DFT results

1. ScGaSi [C2/m]: r²SCAN electron occupation of the 3p subshell per silicon atom 2.9, band center ε_3p − EF of occupied Si states -4.17 eV
2. P4/nmm BiOCl(001) on R-3m LaCuO2(01-12): r2SCAN+rVV10 with HSE06 band edges band offset VBM(film) − VBM(substrate) -2.08 eV, band offset CBM(film) − CBM(substrate) -2.54 eV
3. TiMnAl₂ [Cmcm]: r²SCAN D(EF) 0.32 per eV per atom
4. ordered NiIn₀.₅Al₀.₅ [P4/mmm]: r²SCAN unscreened Drude plasma energy 6.66 eV, minimum unscreened plasma energy over polarizations 6.24 eV, lowest volume plasmon energy Ep 14.75 eV, percentage of solar radiation absorbed by an opaque slab 41 %, fraction of daylight transmitted by a 10-nm-thick film 29 %, hyperbolic bandwidth 0.00 eV
5. Cs₂BaCu₂Cl₆ [C2/m]: r2SCAN+rVV10 effective mass of holes in the b direction 3.5 m₀, hole eff. mass (16° from [101̄]) 22 m₀, hole eff. mass (15° from [101]) 41 m₀
6. Ni₂HfSb [P6₃/mmc]: r²SCAN modulus of rigidity 69.3 GPa, Young's modulus 182 GPa, transverse contraction ratio 0.32, ρ 11.1 g cm⁻³, incompressibility K 162 GPa, universal anisotropy 0.13
7. LiAcFeH₆ [P3m1], under uniaxial strain of -1.5% in the [0001] direction, other dimensions fixed: GGA-PBEsol strain energy 0.903 meV per atom, uniaxial stress (+ tensile, − compressive) -1.719 GPa
8. Pd₃Se(110) slab [Cmcm], 4.5 Å slab: r2SCAN+SOC (remark: doubtful: it includes the strain energy of another functional's geometry) surface formation energy 1.1 J m-2
9. Ta₂.₂₅Ru₀.₇₅N₅ [Cmcm], random-alloy phase: r²SCAN mean magnitude of ms(Ru) inside atomic spheres 0.42 μ_B
10. RbPt2S3 [R-3m], S vacancy: DD-RSH-CAM Ec − ε(2+/1+) 2.39 eV, ε(1+/0) − Ev 0.51 eV, donor ionization energy (1+/0) 2.09 eV, acceptor ionization energy (0/1-) 2.15 eV, Ec − ε(0/1-) 0.44 eV
11. SnV₂Br₆ [C2/m]: r2SCAN+U+rVV10 shifted to the HSE06 gap static refractive index n(0) 2.10, ion-clamped dielectric constant 4.42, n(589 nm) 2.19, long-wavelength birefringence 0.115, refractive-index anisotropy at 589 nm 0.129, Abbe coefficient 16
12. Rb₃LiPu₂O₉ [P3̄m1]: r2SCAN+U formation energy per atom -2.2 eV per atom
13. Y3Si5 [Fdd2]: r²SCAN lightness (L*) 78, color coordinate a* -1, b* coordinate in CIELAB colour space 4, C* (CIELAB color) 4
14. BaGdCuTe₃ [Cmcm]: r2SCAN+rVV10 modulus of rigidity 20.1 GPa, Young's modulus 51.9 GPa, transverse contraction ratio 0.29, ρ 6.57 g cm⁻³, incompressibility K 40.9 GPa, universal anisotropy 2.0
15. YGa/CdS(0001) stack: r²SCAN specific interface energy γi -1.17 J m-2
16. Ca₂InRuO₆ [P2₁/c]: r²SCAN root-mean-square displacement of Ca along one axis at 0 K 0.048 Å, root-mean-square displacement of In along one axis at 0 K 0.032 Å, root-mean-square displacement of Ru along one axis at 0 K 0.029 Å, root-mean-square displacement of O along one axis at 0 K 0.057 Å
17. ordered Mg₄.₅Zn₀.₅In [P4/mmm]: r²SCAN D(EF) 0.39 per eV per atom
18. BaSrTiS₄ [P2₁/m]: r²SCAN electron band mass 1.32 m₀
19. BiGaTeO₆ [P312]: r²SCAN bulk modulus 151 GPa
20. Mg₄Ta₂O₉(0001) (P3̄c1) with a Pt(111) (Fm3̄m) overlayer: r2SCAN+rVV10 (remark: this method failed a lab check: work of separation) work of separation W_sep 0.92 J m-2
21. Mn₆FeSnN₂ [P4/mmm]: r²SCAN (remark: metallic, and in good metals electrons carry most of the heat) Pugh ratio (K/G) 1.68, longitudinal sound velocity vL 5.72 km/s, S-wave velocity VS 3.29 km/s, Debye sound velocity vD 3.66 km/s, ΘD 465 K, minimal lattice thermal conductivity (k_min) 1.2 W/(m K)
22. ordered ZnTe₀.₈S₀.₂ [Imm2], point defect Te_Zn, Wyck. 2a, frac. coords. 0 0 0: r2SCAN+rVV10 with HSE06 band edges luminescence band width at 300 K for capture of a hole by the defect with charge -1 0.43 eV
23. TiCoIrZn [F4̄3m]: r²SCAN elastic constant C11 252 GPa, elastic constant C12 163 GPa, elastic constant C44 116 GPa
24. CaSnWO6 [P312]: GGA-PBEsol formation energy per atom -2.3 eV per atom
25. TiO₂ [Pnma]: r²SCAN energy above the convex hull 39 meV per atom, E_coh per atom 6.74 eV per atom, ρ 4.08 g cm⁻³; vs measured: TiO2 (phase not stated): density 4.23 g/cm³ (fully dense); TiO2 (rutile, P42/mnm): cohesive energy 458 kcal/mol
26. Pr₂Pt₅Cu₅ [Pmmm]: r²SCAN modulus of rigidity 68 GPa, Young's modulus 179 GPa
27. cation-ordered rock-salt Li₃NbO₄: r²SCAN energy above the convex hull 0.0 meV per atom, E_coh per atom 5.44 eV per atom, ρ 3.99 g cm⁻³
28. C₁₅H₁₆BrNO₅ [P1̄]: HSE theoretical minimum direct energy gap 3.53 eV, theoretical band gap with SOC 3.52 eV
29. K₂Li₂PtO₄ [C2/m]: GGA-PBEsol (remark: doubtful) hole effective mass mh* harmonically averaged over directions 2.648 m₀
30. K₂AcBiS₄ [P2/m]: r2SCAN+rVV10 shifted to the HSE06 gap static refractive index n(0) 2.40, ion-clamped dielectric constant 5.75, n(589 nm) 2.58, long-wavelength birefringence 0.191, refractive-index anisotropy at 589 nm 0.266, Abbe coefficient 9.6
31. non-crystalline Al₀.₇₆Si₀.₂₄O₀.₈₆₁N₀.₅₀₆: r2SCAN+rVV10 (remark: a learned potential made the glass) constant-volume specific heat (harmonic approximation, 500 K) 0.998 J g⁻¹ K⁻¹, constant-volume specific heat (harmonic approximation, 600 K) 1.06 J g⁻¹ K⁻¹
32. CuPt₂Te₄ [Cmmm]: r2SCAN+rVV10 average volume per atom 25 Å^3/atom